Computed values

Mn2Ge [P63/mmc] was studied in r²SCAN, where its mean phonon frequency (Mn) equals 171 cm-1 and its mean phonon frequency (Ge) equals 156 cm-1.
Within r²SCAN + spin-orbit coupling, holes in In2GeS4 [No. 62] (remark: The undoped crystal's own electrons and holes change the coefficient by 10 μV/K or more up to 10¹⁸ per cm³ at 900 K, and the second set's often at heavier doping and lower temperature too. Those values hang on the gap, and on giving electrons and holes the same relaxation time. r2SCAN usually makes a gap too narrow. HSE06 gives these bands a gap of 1.30 eV) is found to have a Seebeck coefficient at 300 K (doping 1e+18 per cm³) of 493 μV/K, a Seebeck coefficient at 300 K (doping 1e+19 per cm³) of 299 μV/K, a Seebeck coefficient at 300 K (doping 1e+20 per cm³) of 139 μV/K and a Seebeck coefficient at 300 K (doping 1e+21 per cm³) of 33 μV/K.
MnRh2 [Pnma] was studied in r²SCAN, where its field gradient Vzz (Mn) equals 0.69 ×10²¹ V/m², its field gradient's asymmetry (Mn) equals 0.94, its quadrupole coupling size (Mn) equals 5.47 MHz and its highest NQR line (Mn) equals 1.46 MHz.
Within r²SCAN+rVV10, C14H15NO4 [C2/c] is found to have an electrons per atom (filled shells, C 2p) of 2.7, a band centre from the valence band top (filled shells, C 2p) of -4.26 eV, an electrons per atom (filled shells, H 1s) of 0.6, a band centre from the valence band top (filled shells, H 1s) of -5.84 eV, an electrons per atom (filled shells, O 2p) of 4.7 and a band centre from the valence band top (filled shells, O 2p) of -3.16 eV.
LiCrBO3 [No. 2] was studied in r²SCAN+U shifted to the HSE06 gap, where its onset of direct absorption at 1 per μm equals 3.85 eV, its calculated onset above band gap equals 0.16 eV, its onset of direct absorption at 10 per μm equals 6.19 eV, its direct absorption at 589 nm equals 0.00 per μm and its efficiency of an ideal solar cell 0.5 μm thick by direct absorption equals 0.2 %.
Within r²SCAN+rVV10, BaTm2Te4 [Pnma] is found to have an elastic constant (C44) of 30.3 GPa, an elastic constant (C55) of 20.3 GPa and an elastic constant (C66) of 25.0 GPa.
NaAgRe2O8 [No. 12] was studied in HSE06, where its calculated band gap equals 4.0 eV.
Within r²SCAN + spin-orbit coupling, holes in TeOF2 [No. 4] is found to have a Seebeck coefficient at 900 K (doping 1e+18 per cm³) of 784 μV/K, a Seebeck coefficient at 900 K (doping 1e+19 per cm³) of 586 μV/K, a Seebeck coefficient at 900 K (doping 1e+20 per cm³) of 388 μV/K and a Seebeck coefficient at 900 K (doping 1e+21 per cm³) of 193 μV/K.